GGA-PBE run on CdZnO2 [P3m1] finished: cell volume = 57.99 Å³, number of atoms in the cell = 4
GGA-PBE run on Mo2NbCN2 [P3m1] finished: cell volume = 63.30 Å³, number of atoms in the cell = 6, volume per atom = 10.55 Å³
GGA-PBEsol run on RbBaAs [P4/nmm] finished: cell volume (Z = 2) = 253.5 Å³
r²SCAN run on SrCaLa2Pd4As4 [C2/m] finished: cell volume (24 atoms) = 540.2 Å³
HSE06 run on YPt2Au3 [Imm2] finished: cell volume (Z = 2) = 222.8 Å³, volume per atom = 18.56 Å³
HSE06+D3 run on defect chalcopyrite HgGa2Te4 [I-4] finished: cell volume (Z = 2) = 425.3 Å³
r²SCAN run on Ba5Sb3 [P63/mcm] finished: cell volume = 694.2 Å³, number of atoms in the cell = 16
GGA-PBEsol run on PtZn5Co3 [Imm2] finished: cell volume = 222.5 Å³, number of atoms in the cell = 18
EAM (force field) run on Fe8Al3 [R-3m] finished: cell volume (hexagonal axes) = 415.4 Å³, number of atoms in the cell = 33
r²SCAN run on CaScP [P4/nmm] finished: cell volume (Z = 2) = 131.6 Å³
r2SCAN+D4 run on wurtzite GaN finished: cell volume = 45.04 Å³, number of formula units Z = 2
PET-OMat-S (machine-learned potential) run on Sn4Se2TeS [C2/m] finished: cell volume (16 atoms) = 451.7 Å³
PET-OMAD-S (machine-learned potential) run on Li2BaSrP2 [Imm2] finished: cell volume (24 atoms) = 557.5 Å³
r²SCAN run on BaZrAs2O8 [C2/m] finished: cell volume = 384.9 Å³, number of atoms in the cell = 24
MACE-MPA-0 (machine-learned potential) run on SrPbSn2O6 [I-42m] finished: cell volume = 276.6 Å³, number of formula units Z = 2
r2SCAN+U run on Mg2Mn3O8 [C2/m] finished: cell volume (Z = 2) = 263.1 Å³, volume per atom = 10.12 Å³
GGA-PBEsol run on Fe5GaIn2 [P4/mmm] finished: cell volume = 217.8 Å³, number of formula units Z = 2
r²SCAN run on Li4Cu2AsP [Pmn21] finished: cell volume = 275.0 Å³, number of atoms in the cell = 16
r²SCAN run on Sr3Mg2Bi4 [C2/m] finished: cell volume = 610.8 Å³, number of formula units Z = 2, volume per atom = 33.93 Å³
GGA-PBE run on Nb4AlTe8 [F-43m] finished: cell volume (Z = 4) = 1420 Å³
r²SCAN run on Ti2NbVO8 [P2/m] finished: cell volume (Z = 1) = 129.9 Å³
PET-OMAD-S (machine-learned potential) run on Mg4SiGe [P4/mmm] finished: cell volume = 127.5 Å³, number of formula units Z = 1
PET-OMAD-S (machine-learned potential) run on BaBC7 [Amm2] finished: cell volume = 232.1 Å³, number of formula units Z = 2
GGA-PBE run on ZrTi2VC2N2 [P2/m] finished: cell volume = 164.7 Å³, number of formula units Z = 2